Computed values

Task: estimate the r²SCAN result for ScAu2Ge in Cmcm, orthorhombic.
Answer: mean Bader basin volume (Sc) 11.6 Å³, mean Bader basin volume (Au) 22.8 Å³ and mean Bader basin volume (Ge) 16.4 Å³

Task: estimate the r2SCAN+rVV10 result for a small electron polaron in InAl3Sb4 in P-43m, cubic (remark: no self-trapped carrier was found).
Answer: trapping energy 0.00 eV

Task: estimate the r2SCAN+U result for Ca5Mn4O9 in Cm, monoclinic (at 300 kelvin).
Answer: cubic forces at classical thermal displacements percent of harmonic 16 and four phonon percent of heat carrying phonons scattering 16

Task: estimate the r2SCAN+U result for Bi2ZnCoO6 in R3, rhombohedral (remark: without LO-TO splitting).
Answer: top optical phonon 600 cm-1